First-principles data

PBEsol, at 300 K with vibrations, on the crystal relaxed again in that run on zinc-blende aluminum phosphide finished: volume = 20.6 Å³/atom